RbNa2SnF8 [P2/m]
functional: r2SCAN
electron effective mass in a direction tilted 5 degrees from the perpendicular to the ab plane: 15 mₑ
conduction-band effective mass at 5° from the a axis: 31 mₑ

NbZn3Pt4 [I4/mmm]
functional: r2SCAN+SOC
ΔHf: -0.5 eV per atom

K2IrAgH6 [P-3m1]
functional: r2SCAN
ΔHf: -0.3 eV per atom

LaTiPd6 [P4/mmm]
functional: r2SCAN
ωp: 3.44 eV
√⟨v_F²⟩: 5.53 ×10⁵ m/s
interconnect figure of merit ρλ: 25.4 ×10⁻¹⁶ Ω m²
lowest plasma frequency ωp: 3.42 eV
max. plasma freq.: 3.50 eV
best-axis ρλ: 23.9 ×10⁻¹⁶ Ω m²